First-principles data

[DFT-r2SCAN] B2Ir2Pr (Fddd): single-crystal elastic constant C11 = 240 GPa, single-crystal elastic constant C12 = 157 GPa, single-crystal elastic constant C13 = 199 GPa, single-crystal elastic constant C22 = 343 GPa, single-crystal elastic constant C23 = 133 GPa, single-crystal elastic constant C33 = 262 GPa
[DFT-r2SCAN] ordered PbTe0.5S0.5 (P4/mmm), on the lattice of In2TeS: mean distance to the closest neighbouring atom = 2.979 angstrom, ⟨dNN⟩ (Pb site, 6-fold coordination) = 2.986 angstrom
[DFT-r2SCAN] (110)-oriented La3Rh4Sn13 surface (Pm-3n), half a layer of Rh2Sn termination above 3 Sn: E_surf = 0.78 J/m2
[r²SCAN with HSE06 band edges] CuDy3GeSe7 (P63), Ge-site vacancy (remark: further charges may be stable): zero-phonon line for electron capture in charge state +1 = 1.14 eV, Franck–Condon relaxation energy on electron trapping by the +1 charge state = 0.44 eV, ⟨ħω⟩ (e⁻ capture, initial q = +1) = 15 meV, lower bound to the Huang-Rhys S factor for electron capture at a centre in charge state +1 = 29.7, configuration-coordinate crossing-point barrier for electron capture by the +1 charge state = 0.28 eV, emission peak energy for radiative electron capture in charge state +1 = 0.70 eV
[DFT-r2SCAN] Al4CaS7 (Pmn21): V/N = 23.9 Å³/atom
[DFT-r2SCAN] InO8P2Y (I-4m2): largest linear electro-optic coefficient = 0.40 pm/V, maximum electro-optic figure of merit n³r = 2.34 pm/V, maximum n³r/ε with ε along the applied field = 0.26 pm/V
[HSE06+SOC] kesterite-type Cu2GeS4Zn, conduction-band electrons: 900 K Seebeck coefficient when doped to 1e+18 carriers per cubic centimeter = -568 uV/K, 900 K Seebeck coefficient when doped to 1e+19 carriers per cubic centimeter = -375 uV/K, 900 K Seebeck coefficient when doped to 1e+20 carriers per cubic centimeter = -209 uV/K, 900 K Seebeck coefficient when doped to 1e+21 carriers per cubic centimeter = -90 uV/K
[DFT-HSE06] TiGeO4 (C2/m), C2/m order with 25% unlike pairs: median photon energy of the optical transitions = 8.954 eV
[r²SCAN+rVV10] NbP(001)/BaTe3(100) interface: shortest interatomic distance across the interface = 2.74 angstrom
[AM05] Ag2FrRbTe2 (P-3m1), at 4.5 GPa: theoretical band-gap energy = 0.72 eV
[DFT-HSE06] In23MoAs8Te24 (Cm): theoretical band-gap energy = 0.45 eV
[r²SCAN+rVV10] C28H26Si2 (P-1): single-crystal elastic constant C11 = 18.2 GPa, single-crystal elastic constant C12 = 8.7 GPa, single-crystal elastic constant C13 = 11.1 GPa, single-crystal elastic constant C22 = 12.8 GPa, single-crystal elastic constant C23 = 3.8 GPa, single-crystal elastic constant C33 = 17.0 GPa
[DFT-r2SCAN] Cd2F7Na2 (Cmmm): local magnetic moment on Cd = 0.08 μ_B
[DD-RSH-CAM] ordered MgSn0.5Ge0.5N2 (Pmn21), Mg-site vacancy: ε(+4/+3) − Ev = 0.51 eV, Ec − ε(+4/+3) = 2.78 eV
[DFT-r2SCAN] Mg2GaAl9 (P4/mmm): volume-normalised absorption cross-section of a small spherical particle in water over 400–700 nm = 3.0 μm²/μm³, volume-normalised absorption cross-section of a small spherical particle in water over 700–1350 nm = 1.2 μm²/μm³
[r²SCAN+rVV10] Br4CsHgK (P21/m): shortest Hg–Br distance = 2.60 angstrom, shortest K–Br distance = 3.25 angstrom, shortest Cs–Br distance = 3.50 angstrom
[DFT-HSE06] MnO8Ta2Zn (C2): theoretical minimum direct band gap = 3.16 eV, theoretical energy gap including spin-orbit interaction = 3.08 eV
[DFT-HSE06] Ag2GeSrTe4 (I222): theoretical band-gap energy = 0.00 eV
[DFT-r2SCAN] In2Mg8Zn (Immm): spectral width of the indefinite-permittivity range = 0.00 eV, average interband ε₂ between 800 and 2500 nm = 51
[r²SCAN+rVV10] BaCuScSe3 (P21/m), Bi on the Se site (next to 1 Cu and 2 Sc), 1 in 12: energy of substitution = 3.53 eV
[DFT-r2SCAN] NiPt2Sn (P4/mmm): average volume of platinum atoms by Bader partitioning = 17.9 Å³, average volume of nickel atoms by Bader partitioning = 11.2 Å³, average volume of tin atoms by Bader partitioning = 13.9 Å³
[r²SCAN+SOC] Ba2GaTe5Y (Cmc21), valence-band holes (remark: The undoped crystal's own electrons and holes change the coefficient by 10 μV/K or more up to 10¹⁸ per cm³ at 600 K and up to 10¹⁹ at 900 K, and the second set's often at heavier doping and lower temperature too. Those values, of which some even have their sign reversed, hang on the gap, and on giving electrons and holes the same relaxation time. r2SCAN usually makes a gap too narrow. HSE06 gives these bands a gap of 0.82 eV): (PF/τ)_max (300 K) = 4.1 ×10¹⁰ W/(m K² s), (PF/τ)_max (600 K) = 11 ×10¹⁰ W/(m K² s), (PF/τ)_max (900 K) = 16 ×10¹⁰ W/(m K² s)
[DFT-r2SCAN] Ag2BGaSe4 (I-4): energy offset between the first and second valence bands = 0.26 eV
[DFT-PBEsol] Al2CuLiS4 (I-4): formation energy per atom = -1.06 eV atom⁻¹